Calculated properties

Compound & Symmetry & Case & Method & Remark & Result \\
\hline
Ba2ZrSnN4 & I-4 & - & GGA-PBEsol & without LO-TO splitting & top optical phonon 734 cm-1 \\
C54 TiGe2 & Fddd & -1% uniaxial strain along [001] & LDA & - & density of states within about 0.2 eV of the Fermi level 0.361 states/eV per atom; energy relative to the unstrained cell 1.266 meV/atom; uniaxial stress, positive in tension -3.157 GPa \\
LaSb2O6 & P-31m, No. 162 & - & r²SCAN & - & quadrupole coupling size (Sb) 59.9 MHz; highest NQR line (Sb) 18.0 MHz; field gradient Vzz (O) 8.97 ×10²¹ V/m²; field gradient's asymmetry (O) 0.75; quadrupole coupling size (O) 5.55 MHz; highest NQR line (O) 1.53 MHz \\
Ga6AsSb5 & P3m1 & - & GGA-PBEsol & - & lowest optical phonon at the zone centre (negative if imaginary) 29.66 cm⁻¹; mean lattice thermal conductivity at 300 K 18.17 W/(m K); lattice thermal conductivity across the c axis at 300 K 19.44 W/(m K); mean lattice thermal conductivity at 300 K with a single isotope of each element 18.50 W/(m K) \\
PtSSe/PtS2 bilayer & - & - & r2SCAN+rVV10 with HSE06 band edges & - & electron barrier from the lower sheet into the upper 0.290 eV \\
Sr2GaSnN & P21/m & - & HSE & - & computed least direct gap 0.92 eV; computed band gap with spin-orbit coupling 0.12 eV; computed least direct gap with spin-orbit coupling 0.93 eV \\
cubic DyNiSb(100)/hexagonal BeO(11-20) junction & - & - & r2SCAN+rVV10 & - & work of separation 0.63 J/m²; shortest distance across 2.00 Å; interface dipole 0.62 eV \\
HfCr4C5 & P63/mmc, No. 194 & - & r²SCAN & - & density 8.17 g/cm³; energy above competing phases 257 meV/atom; cohesive energy 5.80 eV/atom; states at Fermi level 0.34 per eV per atom \\
TiTaN & P3m1 & - & r2SCAN+DMFT at 600 K, paramagnetic & - & mass enhancement by DMFT 1.07; instantaneous local moment by DMFT 1.47 μB; paramagnet's gap by DMFT 0.0 eV \\
FeHf2F11 & Ibam & - & HSE & - & computed least direct gap 5.07 eV; computed band gap with spin-orbit coupling 5.06 eV \\
Sn2P2O7 & P-1, No. 2 & - & r2SCAN + spin-orbit coupling & - & valence spin splitting 0.00 meV; valence spin splitting coefficient α 0.00 eV Å; conduction spin splitting 0.00 meV; conduction spin splitting coefficient α 0.00 eV Å \\
BaCuSeF & P4/nmm, No. 129 & copper-on-barium antisite (Cu(Ba)), at the allowed chemical potentials that minimize its formation energy & r2SCAN with HSE06 band edges & - & formation energy with Fermi level at valence band top (charge 0) 2.74 eV; formation energy with Fermi level at valence band top (charge -1) 2.84 eV; formation energy with Fermi level at valence band top (charge -2) 4.37 eV; formation energy with Fermi level at valence band top (charge -3) 6.00 eV \\